First-principles data

Formula & Symmetry & Method & ΔE(VB1–VB2) [eV] \\
\hline
KNaPtH6 & P312 & r2SCAN meta-GGA & 0.00 \\